## Hf3Ta4N7 in C2/m
HSE06 results
volume of the conventional unit cell (28 atoms): 310.2 Å³
volume per atom: 11.08 Å³

## Ba2TiO4 in I4/mmm
r²SCAN results
volume of the conventional unit cell (Z = 2): 214.2 Å³

## stibivanite (VSb2O5) in C2/c
r2SCAN+U results
volume of the conventional unit cell (Z = 4): 484.5 Å³

## Cd3Hg3SeTe5 in Cm
Stillinger-Weber (force field) results
volume of the conventional unit cell: 788.8 Å³
number of atoms in the cell: 24

## 1T-TiS2 in P-3m1
GFN1-xTB (tight binding) results
remark: doubtful: it relaxed to a cell whose proportions differ from the given one's by over 8%
volume of the conventional unit cell (3 atoms): 51.96 Å³

## α-CdIn2Se4
HSEsol results
volume of the conventional unit cell: 197.3 Å³
number of atoms in the cell: 7

## NaLiMg2F6 in Amm2
PET-MAD-S 1.6 (machine-learned potential) results
volume of the conventional unit cell: 207.0 Å³
number of atoms in the cell: 20

## CrRh2O4 in Fd-3m
LDA results
remark: doubtful
volume of the conventional unit cell (56 atoms): 583.7 Å³

## NaBrF6 in R-3
vdW-DF-C09 results
volume of the conventional unit cell (hexagonal axes): 310.4 Å³
number of atoms in the cell: 24
volume per atom: 12.93 Å³

## Au2S in Pn-3m
r2SCAN+rVV10 results
volume of the conventional unit cell (6 atoms): 144.7 Å³
volume per atom: 24.11 Å³

## Tl2Be3S4 in C222
r2SCAN+rVV10 results
volume of the conventional unit cell: 339.7 Å³
number of formula units Z: 2

## Hf9W4As in P63/mmc
r²SCAN results
volume of the conventional unit cell: 566.4 Å³
number of atoms in the cell: 28

## Ca2HfZrO6 in Fm-3m
MACE-MPA-0 (machine-learned potential) results
volume of the conventional unit cell: 564.3 Å³
number of atoms in the cell: 40
volume per atom: 14.11 Å³

## Rb2YbI2Cl2 in I4/mmm
r2SCAN+rVV10 results
volume of the conventional unit cell: 518.3 Å³
number of formula units Z: 2
volume per atom: 37.02 Å³

## Re2Al in I4/mmm
rev-vdW-DF2 results
volume of the conventional unit cell (Z = 2): 85.80 Å³
volume per atom: 14.30 Å³

## SrGaP in Pnma
SevenNet-l3i5 (machine-learned potential) results
volume of the conventional unit cell (12 atoms): 294.9 Å³
volume per atom: 24.57 Å³

## Mn5Si3-type Zr5Si3
HSE06+D3 results
volume of the conventional unit cell: 291.5 Å³
number of formula units Z: 2

## WTa2 in P-3m1
PBE results
volume of the conventional unit cell (3 atoms): 52.36 Å³

## β-brass (CuZn)
r2SCANh results
volume of the conventional unit cell: 24.96 Å³
number of formula units Z: 1

## AgCoO2 in R-3m
LAK results
volume of the conventional unit cell (hexagonal axes, 12 atoms): 130.8 Å³
volume per atom: 10.90 Å³

## LuTiN2 in P4/mmm
PBE results
volume of the conventional unit cell: 46.06 Å³
number of formula units Z: 1
volume per atom: 11.51 Å³

## SrScZn2 in P4/mmm
r²SCAN results
volume of the conventional unit cell (Z = 1): 92.20 Å³
volume per atom: 23.05 Å³

## ordered PtIn0.75Al0.25 in I4/mmm
r²SCAN results
volume of the conventional unit cell (16 atoms): 271.0 Å³
volume per atom: 16.94 Å³

## Ti2Rh2AsP in P-4m2
LDA results
volume of the conventional unit cell (6 atoms): 93.75 Å³
volume per atom: 15.63 Å³

## Ag4SSe in P4mm
BLYP results
remark: doubtful: it relaxed to a cell whose proportions differ from the given one's by over 8%
volume of the conventional unit cell: 192.6 Å³
number of formula units Z: 1

## Ba2FeTiO6 in Fm-3m
r2SCAN+U results
volume of the conventional unit cell: 507.6 Å³
number of atoms in the cell: 40

## SbAuF6 in Fm-3m
r²SCAN results
volume of the conventional unit cell: 658.8 Å³
number of atoms in the cell: 32

## Mo8CrW in P-1
PET-OMat-S (machine-learned potential) results
volume of the conventional unit cell: 154.5 Å³
number of formula units Z: 1

## Nb5Ti in C2/m
PBEsol results
volume of the conventional unit cell (Z = 2): 207.9 Å³

## ordered Ga0.5Al0.5N in Pmn21
PET-OMAD-S (machine-learned potential) results
volume of the conventional unit cell (8 atoms): 87.40 Å³

## TaP in I41md
PBEsol results
volume of the conventional unit cell: 123.5 Å³
number of formula units Z: 4

## Ni9Ga3BC2 in P-3m1
PET-OMat-S (machine-learned potential) results
volume of the conventional unit cell (Z = 1): 163.0 Å³
volume per atom: 10.87 Å³